formula, space group, case, method, remark, result
triclinic I2O8RbV, "P-1, triclinic", holes, HSE06 with spin–orbit coupling, "The holes are so heavy that they may hop rather than move in bands, which the calculation assumes", peak thermoelectric power factor per relaxation time at 300 K 3.7 ×10¹⁰ W/(m K² s); peak thermoelectric power factor per relaxation time at 600 K 4.0 ×10¹⁰ W/(m K² s); peak thermoelectric power factor per relaxation time at 900 K 5.7 ×10¹⁰ W/(m K² s)
orthorhombic Ba3Ge2Mg, "Ibam, orthorhombic", n-type carriers, HSE06 with spin–orbit coupling, -, peak thermoelectric power factor per relaxation time at 300 K 10 ×10¹⁰ W/(m K² s); peak thermoelectric power factor per relaxation time at 600 K 25 ×10¹⁰ W/(m K² s); peak thermoelectric power factor per relaxation time at 900 K 37 ×10¹⁰ W/(m K² s)
Ba2GeO2S2, P21/m, electrons, r2SCAN with spin–orbit coupling, -, maximum power factor per unit relaxation time (PF/τ) for Seebeck magnitudes ≥ 100 μV/K at 300 K 3.9 ×10¹⁰ W/(m K² s); maximum power factor per unit relaxation time (PF/τ) for Seebeck magnitudes ≥ 100 μV/K at 600 K 12 ×10¹⁰ W/(m K² s); maximum power factor per unit relaxation time (PF/τ) for Seebeck magnitudes ≥ 100 μV/K at 900 K 29 ×10¹⁰ W/(m K² s)
WMoSe4, P-6m2, electrons, r2SCAN with spin–orbit coupling, "The undoped crystal's own electrons and holes change the coefficient by 10 μV/K or more up to 10¹⁸ per cm³ at 900 K, and the second set's often at heavier doping and lower temperature too. Those values hang on the gap, and on giving electrons and holes the same relaxation time. r2SCAN usually makes a gap too narrow. HSE06 gives these bands a gap of 1.27 eV", peak thermoelectric power factor per relaxation time at 300 K 23 ×10¹⁰ W/(m K² s); peak thermoelectric power factor per relaxation time at 600 K 50 ×10¹⁰ W/(m K² s); peak thermoelectric power factor per relaxation time at 900 K 65 ×10¹⁰ W/(m K² s)
trigonal Ba3CaGe2O6, "P-3m1, trigonal", n-type carriers, r2SCAN with spin–orbit coupling, -, peak thermoelectric power factor per relaxation time at 300 K 19 ×10¹⁰ W/(m K² s); peak thermoelectric power factor per relaxation time at 600 K 46 ×10¹⁰ W/(m K² s); peak thermoelectric power factor per relaxation time at 900 K 67 ×10¹⁰ W/(m K² s)
CsSrCl3, P4/mbm, holes, HSE06 with spin–orbit coupling, -, peak thermoelectric power factor per relaxation time at 300 K 11 ×10¹⁰ W/(m K² s); peak thermoelectric power factor per relaxation time at 600 K 17 ×10¹⁰ W/(m K² s); peak thermoelectric power factor per relaxation time at 900 K 19 ×10¹⁰ W/(m K² s)
rhombohedral SSe3Zn4, "R3m, rhombohedral", holes, HSE06 with spin–orbit coupling, -, maximum power factor per unit relaxation time (PF/τ) for Seebeck magnitudes ≥ 100 μV/K at 600 K 12 ×10¹⁰ W/(m K² s)
GeP2Se6, R3, electrons, HSE06 with spin–orbit coupling, -, maximum power factor per unit relaxation time (PF/τ) for Seebeck magnitudes ≥ 100 μV/K at 300 K 1.8 ×10¹⁰ W/(m K² s); maximum power factor per unit relaxation time (PF/τ) for Seebeck magnitudes ≥ 100 μV/K at 600 K 20 ×10¹⁰ W/(m K² s)
1:2 ordered perovskite Ba3CaNb2O9, -, holes, r2SCAN with spin–orbit coupling, -, peak thermoelectric power factor per relaxation time at 300 K 32 ×10¹⁰ W/(m K² s); peak thermoelectric power factor per relaxation time at 600 K 48 ×10¹⁰ W/(m K² s); peak thermoelectric power factor per relaxation time at 900 K 54 ×10¹⁰ W/(m K² s)
triclinic Ba8Bi4O17, "P1, triclinic", holes, HSE06 with spin–orbit coupling, -, peak thermoelectric power factor per relaxation time at 300 K 4.3 ×10¹⁰ W/(m K² s); peak thermoelectric power factor per relaxation time at 600 K 7.9 ×10¹⁰ W/(m K² s); peak thermoelectric power factor per relaxation time at 900 K 11 ×10¹⁰ W/(m K² s)
tetragonal AuCsI3 perovskite, "I4/mmm, tetragonal", n-type carriers, r2SCAN with spin–orbit coupling, "The undoped crystal's own electrons and holes change the coefficient by 10 μV/K or more up to 10¹⁸ per cm³ at 600 K and up to 10¹⁹ at 900 K, and the second set's often at heavier doping and lower temperature too. Those values hang on the gap, and on giving electrons and holes the same relaxation time. r2SCAN usually makes a gap too narrow. HSE06 gives these bands a gap of 0.73 eV", peak thermoelectric power factor per relaxation time at 300 K 18 ×10¹⁰ W/(m K² s); peak thermoelectric power factor per relaxation time at 600 K 32 ×10¹⁰ W/(m K² s); peak thermoelectric power factor per relaxation time at 900 K 44 ×10¹⁰ W/(m K² s)
orthorhombic GeMgSr, "Pnma, orthorhombic", holes, r2SCAN with spin–orbit coupling, "The undoped crystal's own electrons and holes change the coefficient by 10 μV/K or more up to 10¹⁹ per cm³ at 600 K and up to 10²⁰ at 900 K, and the second set's often at heavier doping and lower temperature too. Those values, of which some even have their sign reversed, hang on the gap, and on giving electrons and holes the same relaxation time. r2SCAN usually makes a gap too narrow. HSE06 gives these bands a gap of 0.35 eV", maximum power factor per unit relaxation time (PF/τ) for Seebeck magnitudes ≥ 100 μV/K at 300 K 4.8 ×10¹⁰ W/(m K² s); maximum power factor per unit relaxation time (PF/τ) for Seebeck magnitudes ≥ 100 μV/K at 600 K 18 ×10¹⁰ W/(m K² s)
tetragonal AsCaRb, "P4/nmm, tetragonal", n-type carriers, HSE06 with spin–orbit coupling, -, maximum power factor per unit relaxation time (PF/τ) for Seebeck magnitudes ≥ 100 μV/K at 900 K 10 ×10¹⁰ W/(m K² s)
trigonal AlInO6Te, "P-31c, trigonal", holes, r2SCAN with spin–orbit coupling, "The holes are so heavy that they may hop rather than move in bands, which the calculation assumes", peak thermoelectric power factor per relaxation time at 300 K 22 ×10¹⁰ W/(m K² s); peak thermoelectric power factor per relaxation time at 600 K 30 ×10¹⁰ W/(m K² s); peak thermoelectric power factor per relaxation time at 900 K 33 ×10¹⁰ W/(m K² s)
rhombohedral Ca3SiO5, R3m, electrons, HSE06 with spin–orbit coupling, -, peak thermoelectric power factor per relaxation time at 300 K 2.9 ×10¹⁰ W/(m K² s); peak thermoelectric power factor per relaxation time at 600 K 7.9 ×10¹⁰ W/(m K² s); peak thermoelectric power factor per relaxation time at 900 K 14 ×10¹⁰ W/(m K² s)
monoclinic NiP2, "C2/c, monoclinic", n-type carriers, r2SCAN with spin–orbit coupling, "The undoped crystal's own electrons and holes change the coefficient by 10 μV/K or more up to 10¹⁸ per cm³ at 600 K and up to 10¹⁹ at 900 K, and the second set's often at heavier doping and lower temperature too. Those values hang on the gap, and on giving electrons and holes the same relaxation time. r2SCAN usually makes a gap too narrow", maximum power factor per unit relaxation time (PF/τ) for Seebeck magnitudes ≥ 100 μV/K at 300 K 8.7 ×10¹⁰ W/(m K² s); maximum power factor per unit relaxation time (PF/τ) for Seebeck magnitudes ≥ 100 μV/K at 600 K 40 ×10¹⁰ W/(m K² s)
Sr2MgTeO6, C2/m, holes, r2SCAN with spin–orbit coupling, -, peak thermoelectric power factor per relaxation time at 300 K 28 ×10¹⁰ W/(m K² s); peak thermoelectric power factor per relaxation time at 600 K 51 ×10¹⁰ W/(m K² s); peak thermoelectric power factor per relaxation time at 900 K 60 ×10¹⁰ W/(m K² s)
orthorhombic GeKNO, "Pca21, orthorhombic", n-type carriers, r2SCAN with spin–orbit coupling, -, peak thermoelectric power factor per relaxation time at 300 K 2.6 ×10¹⁰ W/(m K² s); peak thermoelectric power factor per relaxation time at 600 K 7.1 ×10¹⁰ W/(m K² s); peak thermoelectric power factor per relaxation time at 900 K 13 ×10¹⁰ W/(m K² s)
tetragonal Bi2NiRuZr2, "I-42d, tetragonal", n-type carriers, r2SCAN with spin–orbit coupling, "The undoped crystal's own electrons and holes change the coefficient by 10 μV/K or more up to 10¹⁸ per cm³ at 600 K and up to 10¹⁹ at 900 K, and the second set's often at heavier doping and lower temperature too. Those values hang on the gap, and on giving electrons and holes the same relaxation time. HSE06 gives these bands a gap of 0.67 eV", peak thermoelectric power factor per relaxation time at 300 K 6.8 ×10¹⁰ W/(m K² s); peak thermoelectric power factor per relaxation time at 600 K 18 ×10¹⁰ W/(m K² s); peak thermoelectric power factor per relaxation time at 900 K 31 ×10¹⁰ W/(m K² s)
orthorhombic HfMgN2, "Pnma, orthorhombic", n-type carriers, r2SCAN with spin–orbit coupling, -, peak thermoelectric power factor per relaxation time at 300 K 6.9 ×10¹⁰ W/(m K² s); peak thermoelectric power factor per relaxation time at 600 K 17 ×10¹⁰ W/(m K² s); peak thermoelectric power factor per relaxation time at 900 K 29 ×10¹⁰ W/(m K² s)
rhombohedral RbS2Y, "R-3m, rhombohedral", holes, HSE06 with spin–orbit coupling, -, peak thermoelectric power factor per relaxation time at 300 K 8.9 ×10¹⁰ W/(m K² s); peak thermoelectric power factor per relaxation time at 600 K 21 ×10¹⁰ W/(m K² s); peak thermoelectric power factor per relaxation time at 900 K 40 ×10¹⁰ W/(m K² s)
hexagonal Al2CaO4, -, n-type carriers, HSE06 with spin–orbit coupling, -, peak thermoelectric power factor per relaxation time at 300 K 2.8 ×10¹⁰ W/(m K² s); peak thermoelectric power factor per relaxation time at 600 K 7.6 ×10¹⁰ W/(m K² s); peak thermoelectric power factor per relaxation time at 900 K 14 ×10¹⁰ W/(m K² s)
rhombohedral CuO2Sm, "R-3m, rhombohedral", holes, r2SCAN with spin–orbit coupling, -, peak thermoelectric power factor per relaxation time at 300 K 35 ×10¹⁰ W/(m K² s); peak thermoelectric power factor per relaxation time at 600 K 56 ×10¹⁰ W/(m K² s); peak thermoelectric power factor per relaxation time at 900 K 62 ×10¹⁰ W/(m K² s)
monoclinic CdPSbSn, "Cc, monoclinic", n-type carriers, HSE06 with spin–orbit coupling, -, maximum power factor per unit relaxation time (PF/τ) for Seebeck magnitudes ≥ 100 μV/K at 600 K 2.4 ×10¹⁰ W/(m K² s)
tetragonal AgGeInS4, "I-4, tetragonal", holes, HSE06 with spin–orbit coupling, -, peak thermoelectric power factor per relaxation time at 300 K 33 ×10¹⁰ W/(m K² s); peak thermoelectric power factor per relaxation time at 600 K 43 ×10¹⁰ W/(m K² s); peak thermoelectric power factor per relaxation time at 900 K 44 ×10¹⁰ W/(m K² s)
monoclinic GeSc4Te4, "C2/m, monoclinic", n-type carriers, HSE06 with spin–orbit coupling, -, peak thermoelectric power factor per relaxation time at 300 K 4.0 ×10¹⁰ W/(m K² s); peak thermoelectric power factor per relaxation time at 600 K 14 ×10¹⁰ W/(m K² s); peak thermoelectric power factor per relaxation time at 900 K 25 ×10¹⁰ W/(m K² s)
Ca6Ge2NF, Fm-3m, holes, r2SCAN with spin–orbit coupling, "The undoped crystal's own electrons and holes change the coefficient by 10 μV/K or more up to 10¹⁸ per cm³ at 600 K and up to 10¹⁹ at 900 K, and the second set's often at heavier doping and lower temperature too. Those values hang on the gap, and on giving electrons and holes the same relaxation time. r2SCAN usually makes a gap too narrow. HSE06 gives these bands a gap of 0.66 eV", peak thermoelectric power factor per relaxation time at 300 K 6.4 ×10¹⁰ W/(m K² s); peak thermoelectric power factor per relaxation time at 600 K 22 ×10¹⁰ W/(m K² s); peak thermoelectric power factor per relaxation time at 900 K 43 ×10¹⁰ W/(m K² s)
rhombohedral C3In2N6, "R-3c, rhombohedral", holes, HSE06 with spin–orbit coupling, -, peak thermoelectric power factor per relaxation time at 300 K 18 ×10¹⁰ W/(m K² s); peak thermoelectric power factor per relaxation time at 600 K 30 ×10¹⁰ W/(m K² s); peak thermoelectric power factor per relaxation time at 900 K 35 ×10¹⁰ W/(m K² s)
rhombohedral Al4C3, -, n-type carriers, r2SCAN with spin–orbit coupling, -, peak thermoelectric power factor per relaxation time at 300 K 20 ×10¹⁰ W/(m K² s); peak thermoelectric power factor per relaxation time at 600 K 46 ×10¹⁰ W/(m K² s); peak thermoelectric power factor per relaxation time at 900 K 68 ×10¹⁰ W/(m K² s)
WTe2, R3m, holes, r2SCAN with spin–orbit coupling, "The undoped crystal's own electrons and holes change the coefficient by 10 μV/K or more up to 10¹⁹ per cm³ at 900 K, and the second set's often at heavier doping and lower temperature too. Those values hang on the gap, and on giving electrons and holes the same relaxation time. r2SCAN usually makes a gap too narrow. HSE06 gives these bands a gap of 0.96 eV", peak thermoelectric power factor per relaxation time at 300 K 7.5 ×10¹⁰ W/(m K² s); peak thermoelectric power factor per relaxation time at 600 K 16 ×10¹⁰ W/(m K² s); peak thermoelectric power factor per relaxation time at 900 K 27 ×10¹⁰ W/(m K² s)
hexagonal AgAsSr, "P63/mmc, hexagonal", n-type carriers, r2SCAN with spin–orbit coupling, "The undoped crystal's own electrons and holes change the coefficient by 10 μV/K or more up to 10¹⁸ per cm³ at 600 K and up to 10¹⁹ at 900 K, and the second set's often at heavier doping and lower temperature too. Those values hang on the gap, and on giving electrons and holes the same relaxation time. r2SCAN usually makes a gap too narrow. HSE06 gives these bands a gap of 0.32 eV", maximum power factor per unit relaxation time (PF/τ) for Seebeck magnitudes ≥ 100 μV/K at 300 K 0.90 ×10¹⁰ W/(m K² s)
monoclinic PSiZn, "C2/m, monoclinic", n-type carriers, r2SCAN with spin–orbit coupling, "The undoped crystal's own electrons and holes change the coefficient by 10 μV/K or more up to 10¹⁹ per cm³ at 300 K, up to 10¹⁹ at 600 K and up to 10²⁰ at 900 K, and the second set's often at heavier doping and lower temperature too. Those values hang on the overlap, and on giving electrons and holes the same relaxation time. r2SCAN can close a real gap. HSE06 gives these bands a gap of 0.37 eV", maximum power factor per unit relaxation time (PF/τ) for Seebeck magnitudes ≥ 100 μV/K at 300 K 3.0 ×10¹⁰ W/(m K² s); maximum power factor per unit relaxation time (PF/τ) for Seebeck magnitudes ≥ 100 μV/K at 600 K 51 ×10¹⁰ W/(m K² s)